Crystal	Symmetry	System	Theory	Remark	Result
AgBiCr2O8	I-4	free carriers (electrons)	r2SCAN + SOC	The undoped crystal's own electrons and holes change the coefficient by 10 μV/K or more up to 10¹⁸ per cm³ at 900 K, and the second set's often at heavier doping and lower temperature too. Those values hang on the gap, and on giving electrons and holes the same relaxation time. r2SCAN usually makes a gap too narrow. HSE06 gives these bands a gap of 2.28 eV	Seebeck coefficient at 600 K (doping 1e+18 per cm³) -757 μV/K; Seebeck coefficient at 600 K (doping 1e+19 per cm³) -559 μV/K; Seebeck coefficient at 600 K (doping 1e+20 per cm³) -361 μV/K; Seebeck coefficient at 600 K (doping 1e+21 per cm³) -167 μV/K
Cu2HgIn2S5	Cm	-	GW (G0W0@HSE06)	-	quasiparticle weight at valence top 0.73; quasiparticle weight at conduction bottom 0.79
InTa2S6	P-3m1	-	r2SCAN meta-GGA	-	states at Fermi level with spin-orbit coupling 0.27 per eV per atom
Cd(NO3)(OH)	P2_1/c	-	r2SCAN meta-GGA	-	hole mass (along b) 7.8 m_e; hole mass (at 15° from the normal to the bc plane) 19 m_e; hole mass (at 15° from c) 30 m_e
La2AgZn3Ge4	P-4m2	-	r2SCAN meta-GGA	-	permittivity at 633 nm (ε1) 0.62; permittivity at 633 nm (ε2) 25
CeIr2B2C	I4/mmm	-	r2SCAN meta-GGA	-	log moment slope with log volume 4.90; hydrostatic bulk modulus 236 GPa
TaMn4Au	F-43m	-	r2SCAN meta-GGA	-	net moment 2.08 μB per atom
amorphous Nb53Ta47 oxide	-	-	r2SCAN+rVV10	a learned potential made the glass; the cells have voids; this method failed its lab check; its conductivities tend to be low	Allen-Feldman thermal conductivity (100 K) 0.355 W/(m K); Allen-Feldman thermal conductivity (150 K) 0.475 W/(m K); Allen-Feldman thermal conductivity (200 K) 0.559 W/(m K); Allen-Feldman thermal conductivity (250 K) 0.620 W/(m K); Allen-Feldman thermal conductivity (400 K) 0.723 W/(m K); Allen-Feldman thermal conductivity (500 K) 0.757 W/(m K)
Na2PtSe3	C2/m	-	r2SCAN meta-GGA	-	energy above hull 30 meV/atom; cohesive energy 3.40 eV/atom; density 5.97 g/cm³; formation energy with spin-orbit coupling -0.829 eV/atom
Sc3SbSe2	C2/c	-	r2SCAN meta-GGA	-	colour CIELAB (L*) 61; colour CIELAB (a*) -2; colour CIELAB (b*) -4; colour CIELAB (C*) 4
D03 TaW3	-	-	r2SCAN meta-GGA	-	mean ε2 of the transitions between bands from 800 to 2500 nm 32.6; mean absorption of a small sphere in water from 700 to 1350 nm 4.4 μm² per μm³; mean absorption of a small sphere in water from 400 to 700 nm 12.0 μm² per μm³
MnInF3 (010)	P-1	outermost layer F, subsurface In	r2SCAN+U+rVV10	-	tensile surface stress averaged over directions 0.6 N/m
Rh4Ir2Pd	R-3m	-	r2SCAN meta-GGA	-	plasma frequency 7.66 eV; rms Fermi velocity 5.05 ×10⁵ m/s; resistivity times mean free path 4.68 ×10⁻¹⁶ Ω m²; lowest plasma frequency 6.12 eV; highest plasma frequency 8.32 eV; resistivity times mean free path along best axis 4.00 ×10⁻¹⁶ Ω m²
YTiP2	R-3m	-	r2SCAN meta-GGA	-	unscreened plasma energy of free electrons 3.66 eV; lowest plasmon 17.84 eV; sunlight absorbed by an opaque piece 54 %; daylight through a 10 nm film 34 %; width of hyperbolic range 0.00 eV; mean interband ε2 from 800 to 2500 nm 14
Ag2ZnSiTe4	I-4	holes	HSE06 + SOC	-	highest power factor over relaxation time (with a coefficient of at least 100 microvolt per K, 300 K) 5.3 ×10¹⁰ W/(m K² s)
Tl2USb2S6	P-1	-	HSE06 hybrid DFT	-	calculated band gap 2.24 eV
HgHfPd	P4/nmm	-	r2SCAN meta-GGA	-	density of states within about 0.2 eV of the Fermi level 0.478 states/eV per atom
chalcopyrite BeSiAs2	I-42d	interstitial H	the study of a defect (r2SCAN+rVV10, against HSE06's band edges)	-	defect's formation energy in mid-gap, under the growth that favours it 2.18 eV
CaYAuTe3	P2_1/m	-	r2SCAN+rVV10	-	mean electron mass 0.35 electron masses
CrNi2Pd6	C2/m	-	r2SCAN meta-GGA	-	volume 14.1 Å³ per atom
Fe3Cr2P6TeO24	R3	-	r2SCAN+U	-	distance to the next valence band of its spin 1.54 eV; distance to the valence top of the other spin 1.56 eV
LiBeAsO4	I-4	-	r2SCAN meta-GGA	-	volume 10.6 Å³ per atom
LiAl2Ti2NbO10	Amm2	-	r2SCAN meta-GGA	-	density 3.86 g/cm³; energy above competing phases 51 meV/atom; cohesive energy 6.42 eV/atom
Bi4TeS5	C2/m	-	r2SCAN+rVV10 and r2SCAN	-	strongest infrared line 54 cm-1; strongest infrared line's intensity 2590 km/mol; total infrared intensity 12903 km/mol; highest polar longitudinal frequency 283 cm-1
4H-carborundum	P6_3mc	carbon–scandium defect pair (C_Si–Sc_Si)	r2SCAN meta-GGA	-	binding energy (positive if they attract) (C_Si(0) + Sc_Si(0) → C_Si–Sc_Si(0)) 0.73 eV; binding energy (positive if they attract) (C_Si(0) + Sc_Si(-1) → C_Si–Sc_Si(-1)) 0.08 eV
SrCaLaSbO6	Pc	free carriers (electrons)	HSE06 + SOC	-	highest power factor over relaxation time (300 K) 2.9 ×10¹⁰ W/(m K² s); highest power factor over relaxation time (600 K) 7.8 ×10¹⁰ W/(m K² s)
Sr6UO8	Fm-3m	-	r2SCAN+U	-	energy above hull 42 meV/atom; density 5.43 g/cm³
NbVSn4	I4/mcm	-	r2SCAN meta-GGA	-	Curie temperature 651 K; mean field temperature 818 K; Curie Weiss temperature 818 K; magnon bandwidth 393 meV
Y6InS4	Cmcm	-	r2SCAN meta-GGA	-	mean Bader basin volume (Y) 17.5 Å³; mean Bader basin volume (In) 43.9 Å³; mean Bader basin volume (S) 27.1 Å³
La2Cu3Zn4Al	P-4m2	-	r2SCAN meta-GGA	-	resistivity times mean free path along worst axis 21.0 ×10⁻¹⁶ Ω m²
K2Mn(SO4)2·2H2O	P-1	-	r2SCAN+U	-	field gradient Vzz (Mn) -1.70 ×10²¹ V/m²; field gradient's asymmetry (Mn) 0.87; quadrupole coupling size (Mn) 13.6 MHz; highest NQR line (Mn) 3.67 MHz
AlB2-type niobium diboride	-	neutral hydrogen interstitial, 24-atom cell, Nb-rich	DFT (PBEsol)	-	defect formation energy 2.09 eV